Computed values

compound & space group & theory & spectral width of the hyperbolic region [eV] & C* (CIE L*C*h) & L* value & a* (+ red, − green) & b* value & lowest plasma energy ħω_p over all polarisations [eV] \\
\hline
Zr5Sn3O & P63/mcm & r2SCAN & 0.00 & 2 & 74.9 & 2 & 1 & 2.19 \\
trigonal V$_6$C$_5$ & - & r2SCAN & 0.00 & 7 & 78 & 0.00 & 7 & 1.76 \\